Simulation summary

revPBE gives orthorhombic YAu₃ (Pmmn, No. 59) a volume of the conventional unit cell (8 atoms) of 165.5 Å³.
MACE-MPA-0 (machine-learned potential) predicts that trigonal Na₃Ta₂NbO₉ (P-3m1, No. 164) has a volume of the conventional unit cell of 190.7 Å³ and a number of atoms in the cell of 15.
r²SCAN+D3(BJ) predicts that monoclinic ZrSe₃ (P2₁/m, No. 11) has a volume of the conventional unit cell of 191.6 Å³ and a number of atoms in the cell of 8.
r²SCAN+D3 predicts that orthorhombic KIn(TeO₃)₂ (Pnma, No. 62) has a volume of the conventional unit cell (40 atoms) of 630.8 Å³.
DFT (PBEsol) gives cubic Cs₃LiF₄ (Pm-3m, No. 221) a volume of the conventional unit cell of 191.9 Å³ and a number of formula units Z of 1.
r2SCAN meta-GGA predicts that orthorhombic Zr₃Si₂As₄ (Pnma, No. 62) has a volume of the conventional unit cell of 663.5 Å³ and a number of formula units Z of 4.
r2SCAN meta-GGA predicts that tetragonal Ca₂PdPtIn₁₂ (I4/mmm, No. 139) has a volume of the conventional unit cell (Z = 2) of 812.6 Å³.
r2SCAN meta-GGA predicts that Ho2NiSi3 (Fmmm) has a volume of the conventional unit cell of 867.8 Å³ and a number of formula units Z of 8.
DFT (PBEsol) gives orthorhombic Sn₃Si (Pmma, No. 51) a volume of the conventional unit cell of 245.7 Å³ and a number of formula units Z of 2.
HSE06 hybrid DFT gives CsHg2GaF6 (I-4) a volume of the conventional unit cell of 457.8 Å³, a number of formula units Z of 2 and a volume per atom of 22.89 Å³.
DFT (PBEsol) gives rhombohedral SrCd₄S₅ (R-3m, No. 166) a volume of the conventional unit cell (hexagonal axes, Z = 3) of 629.1 Å³.
DFT (PBEsol) predicts that hexagonal BaAu₅ (P6/mmm, No. 191) has a volume of the conventional unit cell of 134.2 Å³, a number of atoms in the cell of 6 and a volume per atom of 22.36 Å³.
PET-OMat-S (machine-learned potential) gives trigonal Nb₆CN₂ (P-31m, No. 162) a volume of the conventional unit cell (Z = 1) of 125.7 Å³.
HSE06+D3(BJ) gives trigonal NbTaS₃Te (P3m1, No. 156) a volume of the conventional unit cell of 117.8 Å³, a number of formula units Z of 1 and a volume per atom of 19.63 Å³.
r2SCAN meta-GGA gives rhombohedral HgInSbSe (R3m, No. 160) a volume of the conventional unit cell (hexagonal axes) of 392.2 Å³ and a number of formula units Z of 3.
vdW-DF-cx predicts that zincblende SnC has a volume of the conventional unit cell (Z = 4) of 129.8 Å³ and a volume per atom of 16.23 Å³.